Calculated properties

crystal & space group & functional & remark & result \\
\hline
Sb4GaPAs4 & R3m & BEEF-vdW & doubtful: it relaxed to a cell whose proportions differ from the given one's by over 8% & volume of the unit cell (hexagonal axes) 1038 Å³; number of atoms in the cell 30; volume per atom 34.62 Å³ \\
VNbRb$_2$H$_6$ & P$\bar{3}$m1 & r2SCAN+rVV10 & - & cell volume V 167.1 Å³; number of atoms in the cell 10 \\
ordered MgSi$_{0.5}$Ge$_{0.5}$Se$_3$ & R3 & DFT (PBEsol) & - & unit cell volume (hexagonal axes, 30 atoms) 647.6 Å³ \\
L21 Rh$_2$MnTi & - & r2SCAN meta-GGA & - & conventional cell volume (16 atoms) 229.3 Å³ \\
SnMgN$_2$ & R3m & r2SCAN meta-GGA & - & cell volume V (hexagonal axes) 168.9 Å³; number of formula units Z 3 \\
Li2BeSe2 & Ibam & r2SCAN+rVV10 & - & unit-cell volume 338.8 Å³; number of formula units Z 4; volume per atom 16.94 Å³ \\
ZnCd$_5$S$_5$Se & P2 & Stillinger-Weber (force field) & - & volume of the conventional unit cell 292.9 Å³; number of atoms in the cell 12; volume per atom 24.41 Å³ \\
CsYFe4As4 & P4/mmm & r2SCAN meta-GGA & - & cell volume (Z = 1) 205.6 Å³; volume per atom 20.56 Å³ \\
Cd3Se2Te & I-4m2 & BEEF-vdW & - & unit cell volume (12 atoms) 392.4 Å³ \\
B$_4$P$_3$N & P$\bar{4}$3m & GFN1-xTB (tight binding) & - & unit cell volume (8 atoms) 82.70 Å³; volume per atom 10.34 Å³ \\
SnFBr & P2$_1$/m & DFT-LDA & - & cell volume (Z = 2) 142.1 Å³; volume per atom 23.69 Å³ \\
CuSr$_2$ & Pnnm & MACE-MPA-0 (machine-learned potential) & - & unit cell volume 243.4 Å³; number of formula units Z 2 \\
CoPdSb$_4$ & P2$_1$/c & DFT (PBEsol) & - & conventional cell volume 251.7 Å³; number of formula units Z 2 \\
Ti$_2$CN & R$\bar{3}$m & MACE-MPA-0 (machine-learned potential) & - & unit cell volume (hexagonal axes, 12 atoms) 117.7 Å³; volume per atom 9.812 Å³ \\
Al$_2$B$_2$As$_3$Sb & P1 & DFT (PBEsol) & - & unit cell volume 152.6 Å³; number of atoms in the cell 8 \\
Mg$_4$PbS$_5$ & I4/mmm & PET-MAD-S 1.6 (machine-learned potential) & - & volume of the unit cell 397.7 Å³; number of atoms in the cell 20 \\
ZnCsAs & P6$_3$/mmc & PET-OMat-S (machine-learned potential) & - & unit cell volume 192.6 Å³; number of atoms in the cell 6 \\
Mg2Sc2Co & I4/mmm & SOGGA11 & - & cell volume V 216.0 Å³; number of atoms in the cell 10 \\
CuPt$_6$Mg & Fm$\bar{3}$m & PET-OMAD-S (machine-learned potential) & - & volume of the unit cell (32 atoms) 465.3 Å³ \\
InI & Cmcm & DFT (PBE) & - & unit cell volume 306.0 Å³; number of atoms in the cell 8 \\
Zr2AlC MAX phase & P63/mmc & DFT (PBE) & - & unit cell volume (8 atoms) 139.4 Å³; volume per atom 17.42 Å³ \\
Pt & Fm-3m & PW91 & - & unit-cell volume 62.80 Å³; number of atoms in the cell 4 \\
klockmannite CuSe & P6$_3$/mmc & optB88-vdW & - & unit-cell volume (Z = 6) 247.1 Å³; volume per atom 20.59 Å³ \\
GaInSb$_2$ & Cc & PET-MAD-S 1.6+D3(BJ) (machine-learned potential) & - & unit cell volume 1004 Å³; number of formula units Z 8 \\